Crystal & Functional & Result \\
\hline
fcc Cu & AM05 & volume of the conventional unit cell 44.77 Å³; number of atoms in the cell 4 \\
cubic BaZrO3 & PET-OMat-S (machine-learned potential) & volume of the unit cell (5 atoms) 75.95 Å³ \\